Within DFT-r2SCAN, BaPtGeSi2 in I4mm, No. 107 is found to have a bulk modulus of 88 GPa.
PrPd2As2 in I4/mmm, No. 139 was studied in DFT-r2SCAN, where its resistivity at 300 K equals 33.0 μΩ cm.
Within DFT-r2SCAN, Y2Pd4Pt2B in I4/mmm is found to have a states at the Fermi level per eV per atom of its element (Y 4d) of 0.25, a states at the Fermi level per eV per atom of its element (Pd 4d) of 0.33, a states at the Fermi level per eV per atom of its element (Pt 5d) of 0.32 and a states at the Fermi level per eV per atom of its element (B 2p) of 0.72.
Sr2MgZrS5 in Cmc21, No. 36 was studied in DFT-r2SCAN (remark: signs depend on the cell's orientation), where its second-harmonic coefficient (d32) equals 3.57 pm/V, its second-harmonic coefficient (d31) equals -1.37 pm/V and its second-harmonic coefficient (d33) equals 1.32 pm/V.
Zn4GaAl4 in I4/mmm was studied in DFT-r2SCAN (remark: metallic, and in good metals electrons carry most of the heat), where its bulk over shear modulus equals 4.24, its longitudinal sound speed equals 4.63 km/s, its transverse sound speed equals 1.96 km/s, its mean sound speed equals 2.22 km/s, its Debye temperature equals 265 K and its minimum lattice thermal conductivity equals 0.77 W/(m K).
Within r2SCAN+rVV10, P21/c neodymium disulfide (100) with a Fd-3m MgCu2(100) overlayer is found to have a shortest distance across of 2.25 Å and an interface dipole of -0.350 eV.
Within revTPSS, LaInWO6 in P312, No. 149 is found to have a calculated band gap of 2.82 eV.
A (111) slab of La2SiSb in Cmcm, No. 63 was studied in DFT-r2SCAN (remark: perhaps lowered by a distortion), where its surface energy equals 0.57 J/m².
Within DFT-r2SCAN, Na3Si3N5 in P-1, No. 2 is found to have a nearest neighbours (Si–N) of 1.67 Å and a nearest neighbours (Na–N) of 2.31 Å.
Within MACE-MPA-0 (machine-learned potential), CaRuIrSi2 in I-4m2, No. 119 is found to have an elastic constant C44 of 53.88 GPa, a Poisson's ratio (Hill average) of 0.259, a longitudinal speed of sound in a polycrystal of 5.223 km/s, a transverse speed of sound in a polycrystal of 2.978 km/s and an elastic Debye temperature of 382.7 K.
InTe in P63/mmc, No. 194 was studied in r2SCAN+rVV10, where its band centre from the valence band top (filled shells, Te 5p) equals -2.73 eV.
RbCu2HgCl6 in P-1, No. 2 was studied in r2SCAN+U+rVV10, where its mean Bader charge (Rb) equals 0.88 e, its mean Bader charge (Cu) equals 0.82 e, its mean Bader charge (Hg) equals 0.87 e and its mean Bader charge (Cl) equals -0.56 e.